Simulation summary

According to r2SCAN+rVV10, LaSeS₅ [P1] has a unit cell volume (Z = 2) of 359.5 Å³ and a volume per atom of 25.68 Å³. At the SG4 level, La2Zn3Al [Cm] shows a volume of the conventional unit cell of 258.8 Å³, a number of formula units Z of 2 and a volume per atom of 21.57 Å³. According to optB86b-vdW, cubic perovskite NbSrO₃ has a volume of the unit cell of 67.34 Å³ and a number of formula units Z of 1. At the r2SCAN0 level, HfRb₂O₃ [Cmc2₁] shows a volume of the unit cell (24 atoms) of 548.9 Å³. According to r2SCAN+rVV10, Na2CdS2 [Ibam] has a unit cell volume of 458.8 Å³, a number of atoms in the cell of 20 and a volume per atom of 22.94 Å³. At the PET-OMAD-S (machine-learned potential) level, copper(II) oxide [P4₂/mnm] shows a cell volume of 92.80 Å³ and a number of atoms in the cell of 8. At the GGA-PBE level, ReTi [Pm3̄m] shows a cell volume V (Z = 1) of 30.30 Å³ and a volume per atom of 15.15 Å³. According to r2SCAN+rVV10, Ga2OF2 [C2/c] has a volume of the conventional unit cell (Z = 4) of 307.0 Å³. According to GGA-PBEsol, KRb₂CsH₄ [Cmmm] has a unit cell volume (16 atoms) of 417.3 Å³. According to r²SCAN, W₂Rb₃Br₉ [R3m] has a cell volume (hexagonal axes) of 1351 Å³ and a number of formula units Z of 3. At the OFR2 level, NiTaGe [P6̄m2] shows a cell volume V (3 atoms) of 41.88 Å³ and a volume per atom of 13.96 Å³. At the r²SCAN level, Cu₂Pb₆SrSe₂S₆ [P1] shows a volume of the conventional unit cell of 434.0 Å³ and a number of formula units Z of 1. According to SevenNet-l3i5 (machine-learned potential), GaPd₂Y [Pnma] has a cell volume V of 299.2 Å³ and a number of atoms in the cell of 16. At the rigid-ion Morse (force field) level, Sn₂ZnMgO₆ [Pmc2₁] shows a conventional cell volume of 220.4 Å³, a number of formula units Z of 2 and a volume per atom of 11.02 Å³. At the r2SCAN+rVV10 level, La(CN2)F [Cmcm] shows a unit cell volume (Z = 4) of 262.2 Å³ and a volume per atom of 13.11 Å³. According to r²SCAN, ZnCoMn₂N [P4/mmm] has a unit cell volume of 58.25 Å³ and a number of atoms in the cell of 5. According to r²SCAN, ScKS₂ [R3̄m] has a volume of the conventional unit cell (hexagonal axes, Z = 3) of 276.1 Å³. According to r²SCAN, MgCu₂GeSe₄ [I4̄] has a unit cell volume (Z = 2) of 362.2 Å³ and a volume per atom of 22.64 Å³. According to r2SCAN+D4, Mg₃BaTe₄ [P4/mmm] has a unit cell volume of 250.6 Å³, a number of atoms in the cell of 8 and a volume per atom of 31.32 Å³. At the r2SCAN+rVV10 level, titanium ditelluride [Fd3̄m] shows a cell volume of 1337 Å³ and a number of formula units Z of 16. At the r²SCAN level, PbGe₅Se₆ [P6̄2m] shows a volume of the unit cell (Z = 1) of 286.3 Å³. According to GGA-PBEsol, PbCdAg₁₂Mg₁₀ [C2/m] has a unit cell volume (48 atoms) of 869.7 Å³. According to HSE, Ga₃Se₃S [R3̄m] has a cell volume (hexagonal axes, 42 atoms) of 909.4 Å³. According to GGA-PBE, fcc titanium has a unit-cell volume of 69.36 Å³, a number of atoms in the cell of 4 and a volume per atom of 17.34 Å³. At the r²SCAN level, ordered PbS₀.₂Te₀.₈ [Imm2] shows a cell volume V of 674.7 Å³ and a number of atoms in the cell of 20. At the r²SCAN level, Al₄GaAu₂La [P4/nmm] shows a cell volume (Z = 2) of 313.8 Å³. According to HSE06+D3, PbTlOBr [P4/nmm] has a unit cell volume of 196.5 Å³ and a number of formula units Z of 2. At the r²SCAN level, ZnK₂O₂ [Ibam] shows a unit cell volume of 333.8 Å³, a number of atoms in the cell of 20 and a volume per atom of 16.69 Å³. According to SevenNet-0+D3(BJ) (machine-learned potential), BiSbTe₃ [R3m] has a unit cell volume (hexagonal axes, Z = 3) of 486.6 Å³ and a volume per atom of 32.44 Å³. According to r²SCAN, BiNi2ScO6 [R3] has a cell volume (hexagonal axes) of 337.8 Å³ and a number of atoms in the cell of 30. According to PET-OMat-S (machine-learned potential), Al₂Pt₄NbTi [P4/mmm] has a cell volume of 124.4 Å³, a number of atoms in the cell of 8 and a volume per atom of 15.55 Å³. At the MACE-MPA-0 (machine-learned potential) level, Zr₆C₅ [C2/m] shows a unit cell volume (Z = 2) of 316.2 Å³.